Computed values

monoclinic C14H14Br2N4Pb (space group P2/c, monoclinic) was studied in r2SCAN+rVV10, where its calculated direct gap E_g,dir with spin-orbit coupling included equals 2.18 eV.
Within DFT-r2SCAN, Y3Rh2Ir7 (space group R-3m) is found to have a ρλ product along the least favorable axis of 14.0 ×10⁻¹⁶ Ω m².
Valence-band holes in orthorhombic Ca2PO3N (space group Pnma, orthorhombic) was studied in r2SCAN with spin–orbit coupling, where its maximum power factor per unit relaxation time (PF/τ) at 300 K equals 8.9 ×10¹⁰ W/(m K² s), its maximum power factor per unit relaxation time (PF/τ) at 600 K equals 20 ×10¹⁰ W/(m K² s) and its maximum power factor per unit relaxation time (PF/τ) at 900 K equals 28 ×10¹⁰ W/(m K² s).
orthorhombic CaLa2Sn5 (space group Cmcm, orthorhombic) was studied in DFT-r2SCAN, where its mean atomic volume equals 28.7 Å3/atom.
cubic NbMoCo4 (space group F-43m, cubic) was studied in vdW-DF2, where its formation enthalpy equals -0.05 eV per atom.
orthorhombic MnRh5 (space group Cmmm, orthorhombic) was studied in DFT-r2SCAN, where its B_0 equals 230 GPa.
orthorhombic TiSn3O8 (space group Immm, orthorhombic) was studied in DFT-r2SCAN, where its per-axis rms displacement of Ti atoms from equilibrium at 0 K equals 0.039 Å, its per-axis rms displacement of Sn atoms from equilibrium at 0 K equals 0.030 Å and its per-axis rms displacement of O atoms from equilibrium at 0 K equals 0.053 Å.
Within DFT-r2SCAN, pyrochlore Lu2V2O7 (3 3 1) (terminated by 2 O over O) is found to have an electron work function of 3.78 eV.
Within HSE06 with spin–orbit coupling, valence-band holes in scheelite-type hafnium germanate is found to have a S at carrier concentration 1e+18 cm⁻³ and T = 900 K of 873 μV/K, a S at carrier concentration 1e+19 cm⁻³ and T = 900 K of 674 μV/K, a S at carrier concentration 1e+20 cm⁻³ and T = 900 K of 476 μV/K and a S at carrier concentration 1e+21 cm⁻³ and T = 900 K of 279 μV/K.
tetragonal TbFeSi (space group P4/nmm, tetragonal) was studied in DFT-r2SCAN, where its ρλ product along the least favorable axis equals 30.7 ×10⁻¹⁶ Ω m².
Li3Tl3MgCl8 (space group R-3m) was studied in r2SCAN+rVV10, where its average electron effective mass equals 0.44 mₑ.
Within r2SCAN+rVV10, InCrTe2 (space group R3m) is found to have a magnetic moment of 0.00 μB per atom.